Simulation summary

crystal	symmetry	functional	remark	result
Al2Ga2In3As7	#119	PET-MAD-S 1.6+D3(BJ) (machine-learned potential)	-	volume of the conventional unit cell (28 atoms) 693.5 Å³
Zr4Se2TeS5	#8	r²SCAN+D3(BJ)	-	cell volume 597.2 Å³; number of atoms in the cell 24
ferroelectric NaNO2	-	PBE0	-	unit-cell volume 108.0 Å³; number of atoms in the cell 8
GaInPdRu	#47	PBEsol	-	volume of the conventional unit cell (4 atoms) 60.92 Å³
PtTe	#166	optB88-vdW	-	conventional cell volume (hexagonal axes) 294.9 Å³; number of formula units Z 6
AlHg3Cl4	#2	r²SCAN+D4	-	volume of the conventional unit cell (16 atoms) 436.2 Å³
LaCa4Sr3	#229	PBEsol	-	unit cell volume 687.6 Å³; number of atoms in the cell 16
Fe2BaS3	#63	PBEsol	-	unit cell volume 455.9 Å³; number of formula units Z 4
CdMgTe2	#156	PBEsol+D3	-	cell volume V 130.2 Å³; number of formula units Z 1
MoZr3	#71	SevenNet-0 (machine-learned potential)	doubtful: it relaxed to a cell whose proportions differ from the given one's by over 8%	unit-cell volume 167.7 Å³; number of atoms in the cell 8
Ti2Hf2As	#164	HSEsol	-	volume of the conventional unit cell 96.42 Å³; number of atoms in the cell 5
CuPd	#166	rMS-RPBEl	-	cell volume (hexagonal axes, Z = 3) 79.92 Å³
InGaAlP3	P3m1	LAK	-	unit cell volume 136.8 Å³; number of atoms in the cell 6; volume per atom 22.80 Å³
Bi2SnBe	#164	r²SCAN+rVV10	-	unit cell volume (Z = 8) 928.0 Å³; volume per atom 29.00 Å³
antifluorite Li2Se	Fm-3m	MACE-MPA-0 (machine-learned potential)	-	unit cell volume (12 atoms) 221.4 Å³; volume per atom 18.45 Å³
Sn2Co2Th	#129	PBEsol	-	unit cell volume 190.4 Å³; number of formula units Z 2